At the HSE12s level, Zn3Pt in P63/mmc, #194 shows a unit cell volume of 115.2 Å³ and a number of formula units Z of 2.
According to r2SCAN+rVV10, C14H10O4 in P2/c, #13 has a unit cell volume (Z = 2) of 518.6 Å³.
At the r2SCAN+rVV10 level, B20 FeSi shows a unit cell volume (8 atoms) of 87.20 Å³.
At the PBE level, α-LiSiNO shows a unit cell volume (16 atoms) of 160.7 Å³.
According to MACE-MPA-0 (machine-learned potential), Ag2RbCsF6 in I422, #97 has a unit cell volume of 361.4 Å³, a number of formula units Z of 2 and a volume per atom of 18.07 Å³.
At the r2SCAN level, CsPbIBr2 in Pnma shows a unit cell volume of 828.8 Å³, a number of atoms in the cell of 20 and a volume per atom of 41.44 Å³.
At the CHGNet 0.3.0 (machine-learned potential) level, WZnPb2O6 in Fm-3m, #225 shows a unit cell volume of 535.0 Å³ and a number of formula units Z of 4.
At the r2SCAN+rVV10 level, Ta2Se3 in P21/m, #11 shows a unit cell volume (Z = 2) of 199.4 Å³.
According to PBE, fcc Ca has a unit cell volume (4 atoms) of 169.4 Å³ and a volume per atom of 42.34 Å³.
At the PET-MAD-S 1.6 (machine-learned potential) level, AgMg3 in P63/mmc, #194 shows a unit cell volume (8 atoms) of 159.4 Å³.
According to HSE06, ZnBaSe2 in Pnma, #62 has a unit cell volume of 474.1 Å³ and a number of atoms in the cell of 16.
At the r2SCAN level, Al3Na4Si3O13 in C2, #5 shows a unit cell volume of 662.9 Å³ and a number of atoms in the cell of 46.